Calculated properties

With r2SCAN+U, we obtain for Y2Co2O7 (space group R-3) a net magnetization of 0.00 Bohr magnetons per atom. Calculations on rhombohedral Hf4BN2 (space group R-3m, #166) with DFT (r2SCAN) yield a net magnetization of 0.00 Bohr magnetons per atom. Calculations on tetragonal BaRhSn (space group P4/nmm, #129) with DFT (r2SCAN) (remark: the magnetic order is undecided) yield a net magnetization of 0.05 Bohr magnetons per atom. With DFT (r2SCAN), we obtain for tetragonal MnPd12Zn3 (space group P4/mmm, #123) a net magnetization of 0.33 Bohr magnetons per atom.